Compound; Symmetry; Case; Functional; Result
monoclinic lanthanum selenide LaSe2; P21/c; N_Se, site 4e at 0.5 0.68 0.38, in the growth that favours it most; r2SCAN+rVV10 with HSE06 band edges; "formation energy with Fermi level at valence band top (charge +1) 4.13 eV; formation energy with Fermi level at valence band top (charge 0) 3.55 eV; formation energy with Fermi level at valence band top (charge -1) 3.56 eV"
trigonal magnesium zinc oxide MgZnO2; P3m1; Cu_Zn; the study of a defect (r2SCAN, against HSE06's band edges); defect's formation energy in mid-gap, under the growth that favours it 0.87 eV
Na3YO3; Pm-3m; -; PET-OMAD-S (machine-learned potential); "lowest optical phonon at the zone centre (negative if imaginary) 132.2 cm⁻¹; mean lattice thermal conductivity at 300 K 8.890 W/(m K); mean lattice thermal conductivity at 300 K with a single isotope of each element 8.892 W/(m K)"
C5H10CdN4O4S2; P212121; at 2 GPa; CHGNet 0.3.0+D3(BJ) (machine-learned potential); lowest optical phonon at the zone centre (negative if imaginary) 25.91 cm⁻¹
hexagonal aluminum selenide AlSe; P63/mmc; -; PBEsol, with the gap widened to HSE06's; "electronic permittivity with the gap widened to HSE06's 6.1; static permittivity with the gap widened to HSE06's 7.8"
rhombohedral Cd3Pb2Se4Te; R3m; -; DFT-HSE06; calculated band gap 1.0 eV
rhombohedral indium sulfide InS; R3m; Br_S, site 3a at 0 0 0.29; DFT-HSE06; "transition level above valence band (+1/0) 1.62 eV; transition level below conduction band (+1/0) 0.03 eV"
AgAu2Pb; Cmc21; -1.5% biaxial strain in the (100) plane; DFT-HSE06; volume 21 Å³/atom